First-principles data

At the DFT-r2SCAN level, the Ru$_3$W–SiO$_2$ interface (remark: a learned potential made the glass) shows a WF_eff of 4.216 eV, an electrode work function (WF) after interface cleavage of 4.357 eV and a rigid work of separation of 1.061 J/m2. At the DFT-r2SCAN level, Au$_2$BaGe$_2$ (I4/mmm) shows a density of states at the Fermi level of 0.47 per eV per atom.